Formula  Space group  System  Functional  Remark  Result
Tb$_3$WB$_7$  #63  -  r2SCAN+SOC  The undoped crystal's own electrons and holes change the coefficient by 10 μV/K or more up to 10²¹ per cm³ at 300 K, up to 10²¹ at 600 K and up to 10²¹ at 900 K, and the second set's often at heavier doping and lower temperature too. Those values, of which some even have their sign reversed, hang on the overlap, and on giving electrons and holes the same relaxation time. r2SCAN can close a real gap. In the DFT code and without spin-orbit coupling, HSE06 gives these bands no gap  intrinsic a-axis thermopower at 300 K -18 uV/K; intrinsic a-axis thermopower at 600 K -4 uV/K; intrinsic a-axis thermopower at 900 K -4 uV/K; intrinsic Seebeck coefficient along the b axis at 300 K 3 uV/K; intrinsic Seebeck coefficient along the b axis at 600 K 7 uV/K; intrinsic Seebeck coefficient along the b axis at 900 K 1 uV/K
(0 0 1) Sc$_2$V$_3$Si$_4$ surface  #14  -  r²SCAN  -  surface formation energy 2.29 J m⁻²
TiWCr  #107  -  r²SCAN  -  volume 14.5 A^3/atom
CsRb$_2$InBr$_4$  #10  +1.2% uniaxial strain along [010]  DD-r2SCANH  -  computed smallest valence-to-conduction band gap at the same k-point 5.511 eV
ScInS2  R3m  -  HSE06+SOC  -  intrinsic a-axis thermopower at 600 K -306 uV/K; intrinsic a-axis thermopower at 900 K -201 uV/K; intrinsic c-axis thermopower at 600 K 494 uV/K; intrinsic c-axis thermopower at 900 K 401 uV/K
NaWCl$_6$  #15  -  r2SCAN+U+rVV10 shifted to the HSE06 gap  -  computed optical absorption onset relative to E$_g$ 0.91 eV; lowest photon energy with direct absorption coefficient α$_{dir}$ ≥ 10 μm⁻¹ 2.49 eV; direct contribution to the absorption coefficient at 589 nm 0.11 per μm; ideal PCE at 0.5 μm absorber thickness (direct transitions only) 13.5 %
Y4RhAl  F-43m  -  r²SCAN  -  shear modulus of elasticity 32.1 GPa; Young's modulus of elasticity 82.9 GPa; Poisson's ratio ν 0.29; volumetric mass density 5.22 g/cc; incompressibility K 65.9 GPa; universal anisotropy factor A$_U$ 0.02
Pt$_3$TeSe$_3$S$_2$  #8  -  PET-OMat-S (machine-learned potential)  doubtful: it includes the strain energy of another functional's geometry  formation energy per atom -0.36 eV per atom